First-principles data

Formula; Functional; Remark; Combined electronic and vibrational thermal conductivity at 600 K [W/(m·K)]
non-crystalline Ni50B33W17; DFT (r2SCAN); "a learned potential made the glass; this method failed its lab check"; 9.38